Computed values

r2SCAN with spin–orbit coupling predicts that electrons in the conduction band of BaSn₂O₃ [Imma, no. 74] (remark: The undoped crystal's own electrons and holes change the coefficient by 10 μV/K or more up to 10¹⁸ per cm³ at 900 K, and the second set's often at heavier doping and lower temperature too. Those values hang on the gap, and on giving electrons and holes the same relaxation time. r2SCAN usually makes a gap too narrow. HSE06 gives these bands a gap of 1.28 eV) has a Seebeck coefficient at 900 K and a carrier concentration of 1e+18 cm⁻³ of -520 μV K⁻¹, a Seebeck coefficient at 900 K and a carrier concentration of 1e+19 cm⁻³ of -405 μV K⁻¹, a Seebeck coefficient at 900 K and a carrier concentration of 1e+20 cm⁻³ of -216 μV K⁻¹ and a Seebeck coefficient at 900 K and a carrier concentration of 1e+21 cm⁻³ of -66 μV K⁻¹.

HSE06 with spin–orbit coupling predicts that holes in SrIn₂N₂ [P6₃/mmc, no. 194] has a Seebeck coefficient at 900 K and a carrier concentration of 1e+18 cm⁻³ of 614 μV K⁻¹, a Seebeck coefficient at 900 K and a carrier concentration of 1e+19 cm⁻³ of 421 μV K⁻¹ and a Seebeck coefficient at 900 K and a carrier concentration of 1e+20 cm⁻³ of 228 μV K⁻¹.

r2SCAN with spin–orbit coupling gives holes in YAuSn [P63mc] (remark: The undoped crystal's own electrons and holes change the coefficient by 10 μV/K or more up to 10²⁰ per cm³ at 300 K, up to 10²⁰ at 600 K and up to 10²⁰ at 900 K, and the second set's often at heavier doping and lower temperature too. Those values, of which some even have their sign reversed, hang on the overlap, and on giving electrons and holes the same relaxation time. r2SCAN can close a real gap. HSE06 gives these bands no gap) a Seebeck coefficient at 900 K and a carrier concentration of 1e+18 cm⁻³ of -18 μV K⁻¹, a Seebeck coefficient at 900 K and a carrier concentration of 1e+19 cm⁻³ of -18 μV K⁻¹, a Seebeck coefficient at 900 K and a carrier concentration of 1e+20 cm⁻³ of -10 μV K⁻¹ and a Seebeck coefficient at 900 K and a carrier concentration of 1e+21 cm⁻³ of 27 μV K⁻¹.

hybrid DFT (HSE06) gives electrons in the conduction band of Nd₂O₂(O₂) [C2/m, no. 12] a Seebeck coefficient at 900 K and a carrier concentration of 1e+18 cm⁻³ of -700 μV K⁻¹, a Seebeck coefficient at 900 K and a carrier concentration of 1e+19 cm⁻³ of -502 μV K⁻¹, a Seebeck coefficient at 900 K and a carrier concentration of 1e+20 cm⁻³ of -308 μV K⁻¹ and a Seebeck coefficient at 900 K and a carrier concentration of 1e+21 cm⁻³ of -144 μV K⁻¹.